According to r2SCAN, LaScHfO₅ (#19) has a magnetic moment of 0.00 μB/formula unit. According to HSE06+SOC, potassium manganese chloride (#127) (remark: not the ground state) has a magnetic moment of 5.00 μB/formula unit. According to r2SCAN, Pm31AsN30 (R-3) (remark: 4f moments left out) has a magnetic moment of 0.00 μB/formula unit. According to MS-PBEl, PrIrPt (#74) (remark: another spin order may be lower) has a magnetic moment of 2.19 μB/formula unit. According to LDA, MnAgAl₂ (#123) (remark: other calculations of this phase find no net moment) has a magnetic moment of 1.92 μB/formula unit. According to r2SCAN, Y₄Rh₉Si₅ (#166) has a magnetic moment of 0.00 μB/formula unit. At the r2SCAN+rVV10 level, AgTe₃I (#53) shows a magnetic moment of 0.00 μB/formula unit. According to r2SCAN+D3, pentavanadium trisilicide (#140) has a magnetic moment of 0.00 μB/formula unit. At the PBE+U level, zinc chromite (#141) shows a magnetic moment of 0.00 μB/formula unit. According to r2SCAN, Ti₅P₃ (#193) has a magnetic moment of 1.0 μB/formula unit. At the r2SCAN+U level, Y₂MgCrO₆ (#2) shows a magnetic moment of 0.00 μB/formula unit. According to PBEsol, Sr₃HfFeRuO₉ (#156) (remark: another spin order may be lower) has a magnetic moment of 4.00 μB/formula unit. At the HSE06 level, La₃NbO₇ (#63) shows a magnetic moment of 0.00 μB/formula unit. At the r2SCAN+rVV10 level, Zn₂In₂S₅ (#160) shows a magnetic moment of 0.00 μB/formula unit. According to r2SCAN, Tl₂CuMgScTe₄ (#160) has a magnetic moment of 0.00 μB/formula unit. At the r2SCAN level, NaHf3Pt3CuSn2Sb2 (R3m) shows a magnetic moment of 0.00 μB/formula unit.